First-principles data

LaMg2Zn2 (I4/mmm) / PET-OMat-S (machine-learned potential) / cell volume 231.6 Å³ / number of atoms in the cell 10 / volume per atom 23.16 Å³
Mn3Ni2AgP3 (Amm2) / PBEsol / cell volume (18 atoms) 215.7 Å³
silicon diselenide (C2) / PBEsol / cell volume (24 atoms) 735.9 Å³ / volume per atom 30.66 Å³
Mg2TiTaN4 (P2/m) / r2SCAN / cell volume (8 atoms) 80.81 Å³
As3BGaIn (Imm2) / LDA / cell volume 246.6 Å³ / number of atoms in the cell 12
CMnN2Si2 (P63mc) / r2SCAN / cell volume (36 atoms) 380.9 Å³
Co4Al3Ni (Immm) / PBEsol / cell volume 180.3 Å³ / number of formula units Z 2
Co6La12Te (Im-3) / r2SCAN / cell volume (Z = 2) 1080 Å³
HfLaNaO6Ti (F-43m) / SevenNet-l3i5 (machine-learned potential) / cell volume 513.8 Å³ / number of formula units Z 4
Si4TiZr (Amm2) / PET-MAD-S 1.6 (machine-learned potential) / cell volume 185.1 Å³ / number of atoms in the cell 12
AlB2-type niobium diboride (P6/mmm) / r2SCAN / cell volume (3 atoms) 27.70 Å³ / volume per atom 9.232 Å³
Rb2TlP (Amm2) / PBEsol / cell volume 295.0 Å³ / number of formula units Z 2